DFT results

[PBEsol] rock-salt ZnO [Fm-3m], V substituting for Zn, 6.25% V (remark: doubtful: the moment doesn't fit the electron count, so bands are partly filled on this k-mesh): net spin moment of the cell = 2.624 μB, largest spin moment on one atom = 2.067 μB